YHf$_{2}$ZrN$_{4}$ (space group Imma, #74) was studied in r2SCAN meta-GGA, where its calculated E$_{g}$ (with SOC) equals 0.00 eV. A random solid solution of Cu$_{2}$ZnSi$_{0.75}$Sn$_{0.25}$S$_{4}$ (space group Pmn2$_{1}$, #31) was studied in HSE06 hybrid DFT, where its calculated E$_{g}$ (with SOC) equals 2.07 eV and its calculated bandgap bowing coefficient b equals 1.26 eV. Pu$_{3}$Pd$_{4}$ (space group R$\bar{3}$, #148) was studied in r2SCAN meta-GGA, where its calculated E$_{g}$ (with SOC) equals 0.00 eV. Sc8MgHf2 (space group C2/m) was studied in r2SCAN meta-GGA, where its calculated E$_{g}$ (with SOC) equals 0.00 eV. Within r2SCAN meta-GGA, Sc$_{2}$Au$_{8}$Zn (space group Immm, #71) is found to have a calculated E$_{g}$ (with SOC) of 0.00 eV. Within r2SCAN meta-GGA, HfTaAs (space group Pnma) is found to have a calculated E$_{g}$ (with SOC) of 0.00 eV. ScRhAu (space group P6$_{3}$/mmc, #194) was studied in r2SCAN meta-GGA, where its calculated E$_{g}$ (with SOC) equals 0.00 eV. Within r2SCAN meta-GGA, Mg$_{4}$Ni$_{3}$Sn$_{8}$ (space group P$\bar{4}$m2, #115) is found to have a calculated E$_{g}$ (with SOC) of 0.00 eV.